First-principles data

Compound  Symmetry  Case  Functional  Remark  Result  experimental value
ZrSn$_2$S$_2$Se$_4$  #164  -  optB88-vdW  without LO-TO splitting  highest zone-center phonon 304 cm⁻¹  -
La$_8$SiBi$_5$  #82  -  r2SCAN+rVV10  -  formation energy -1.07 eV per atom  -
Ga$_4$CO$_4$  #36  -  r²SCAN  -  electron effective mass 0.28 electron masses  -
Ba$_2$Au$_6$AlSi  #71  -  r²SCAN  -  quadrupole coupling size (Al) 6.09 MHz; highest NQR line (Al) 1.80 MHz; field gradient Vzz (Si) -1.53 ×10²¹ V/m²  -
Y2Zr2O7  Ama2  (100) surface, against: InP  r²SCAN  a learned potential puts a cut that couldn't be used 0.29 J/m² lower  surface semilocal ionisation energy 5.82 eV; surface semilocal electron affinity 1.59 eV  -
Li$_2$CoFeO$_4$  #10  -  r2SCAN+U  -  shear modulus 89 GPa; Young's modulus 219 GPa  -
MgPtGe  #216  -  r²SCAN  -  elastic constant (C11) 146 GPa; elastic constant (C12) 91.8 GPa; elastic constant (C44) 33.3 GPa  -
LaAu$_5$Si$_2$  #71  -  r²SCAN  -  unscreened plasma energy of free electrons 4.76 eV; least unscreened plasma energy over polarisations 4.54 eV; lowest plasmon 12.03 eV; plasmonic quality −ε1/ε2 at 633 nm 0.18; sunlight absorbed by an opaque piece 43 %; daylight through a 10 nm film 31 %  -
CuBSe2  Pna21  (010) surface  r²SCAN  -  surface ionization energy 5.20 eV  -
Y$_3$In$_5$  #63  -  r²SCAN  -  superconducting gap 0.017 meV; London penetration depth 72 nm; coherence length 4300 nm; Sommerfeld coefficient with phonon enhancement 12 mJ/(K² mol of formula units); states of both spins at Fermi level 0.45 per eV per atom; plasma energy 3.2 eV  -
lithium metasilicate  #36  -  r²SCAN  -  lattice thermal conductivity along a at 300 K by the Boltzmann equation in r2SCAN 10.99 W/(m K); lattice thermal conductivity along b at 300 K by the Boltzmann equation in r2SCAN 12.74 W/(m K); lattice thermal conductivity along c at 300 K by the Boltzmann equation in r2SCAN 16.34 W/(m K); free path beyond which half of the heat is carried at 300 K by the Boltzmann equation in r2SCAN 46.8 nm; mean lattice thermal conductivity with one isotope of each element at 300 K by the Boltzmann equation in r2SCAN 13.54 W/(m K); share of the heat-carrying phonons' scattering that is by four-phonon collisions at 300 K by the Boltzmann equation in r2SCAN 6.2 %  -
La$_8$As$_3$Te$_4$S  #166  -  r2SCAN+rVV10  -  states at Fermi level with spin-orbit coupling 0.40 per eV per atom  -
BaBi2Mo4O16  C2/c  -  r²SCAN  -  energy above hull 0.0 meV/atom; cohesive energy 5.38 eV/atom; density 5.93 g/cm³; formation energy with spin-orbit coupling -2.094 eV/atom  -
tetragonal TlS  I4/mcm  -  HSE06  -  theoretical least direct gap 1.48 eV; theoretical band gap with spin-orbit coupling 1.04 eV; theoretical least direct gap with spin-orbit coupling 1.24 eV  band gap = 0.9 eV; TlS (TlS II, α-NaFeO2 type, R-3m): optical gap = 1.0 eV (298 K, high-pressure phase retained at ambient pressure, uncertainty 0.1 eV, optical absorption)
Ca$_2$ZnRhO$_6$  #12  -  r2SCAN shifted to the HSE06 gap  -  refractive index at long wavelengths 3.21; electronic permittivity 10.3; refractive index at 589 nm 2.46; birefringence at long wavelengths 0.151; birefringence at 589 nm 0.589; onset of direct absorption at 1 per μm 1.33 eV  -
La$_{12}$Ni$_6$Ru  #204  -  r²SCAN  -  magnetic moment 0.00 μB per atom  -
VMoSe$_4$  #187  -  rVV10  -  formation energy -0.61 eV per atom  -
Li2MnGeCl6  R3  -  r2SCAN+U  -  distance to the next valence band of its spin 0.15 eV  -
Zn$_7$P$_{10}$  #43  -  r²SCAN  -  rms displacement along one axis at 0 K (Zn) 0.050 Å; rms displacement along one axis at 0 K (P) 0.048 Å  -
GdNiGe$_3$  #65  -  r²SCAN  -  nearest neighbours (Ni–Ge) 2.30 Å; nearest neighbours (Gd–Ge) 3.07 Å  -
barium zinc oxysulfide  #63  -  r2SCAN shifted to the HSE06 gap  -  refractive index at 589 nm (along a) 2.30; refractive index at 589 nm (along b) 2.20; refractive index at 589 nm (along c) 2.12  -
EuGe$_3$  #194  -  r²SCAN  -  rms displacement along one axis at 298 K (Eu) 0.117 Å; rms displacement along one axis at 298 K (Ge) 0.107 Å  -
Fm$\bar{3}$m VN(100)/P6$_3$/mmc SrIn$_2$P$_2$(0001)  -  -  r2SCAN+rVV10  -  shortest distance across 2.36 Å; interface dipole -0.823 eV  -
FeNiPt6  P4/mmm  -  r²SCAN  -  unscreened plasma energy of free electrons 5.76 eV; plasmonic quality −ε1/ε2 at 633 nm 0.43; sunlight absorbed by an opaque piece 27 %; daylight through a 10 nm film 13 %; width of hyperbolic range 0.00 eV; mean interband ε2 from 800 to 2500 nm 65  -
Li$_5$Sr$_3$Cd$_2$  #65  -  r2SCAN+rVV10  -  density 2.83 g/cm³; energy above competing phases 44 meV/atom; cohesive energy 1.75 eV/atom; states at Fermi level 0.49 per eV per atom  -
Mg$_4$Pt$_5$Sn$_6$  #8  neutral Mg vacancy (V$_{Mg}$) (site 4 of 4), 45-atom simulation cell, with respect to the elemental phases  PET-MAD-S 1.6 (machine-learned potential)  -  formation energy 2.37 eV  -
Ti$_6$P$_2$O  #12  -  r²SCAN  -  volume 13.8 Å³ per atom  -
jeppeite (K2Ti6O13)  C2/m  -  rev-vdW-DF2  -  formation energy -3.11 eV per atom  -
Y$_6$Ir$_5$  #71  -  r²SCAN  metallic, and in good metals electrons carry most of the heat  bulk over shear modulus 2.46; longitudinal sound speed 4.15 km/s; transverse sound speed 2.13 km/s; mean sound speed 2.38 km/s; Debye temperature 255 K; minimum lattice thermal conductivity 0.60 W/(m K)  -
alpha-GeTe  R3m  Ta on Ge's site  r2SCAN+rVV10 with HSE06 band edges  -  transition level above valence band (+3/+2) 0.16 eV; transition level below conduction band (+3/+2) 0.56 eV; transition level above valence band (+2/+1) 0.26 eV; transition level below conduction band (+2/+1) 0.47 eV; transition level above valence band (+1/0) 0.44 eV; transition level below conduction band (+1/0) 0.29 eV  -
2H β-gallium selenide  -  Pt incorporated on the Ga sublattice (Pt$_{Ga}$), 1/16 substitution  r2SCAN+D3(BJ)  doubtful: it includes the strain energy of another functional's geometry  substitution energy 2.09 eV  -
Cd2(C4O4)(OH)2  Pbca  -  r2SCAN+rVV10  -  bulk over shear modulus 2.68; longitudinal sound speed 4.69 km/s; transverse sound speed 2.34 km/s; mean sound speed 2.63 km/s; Debye temperature 349 K; minimum lattice thermal conductivity 1.0 W/(m K)  -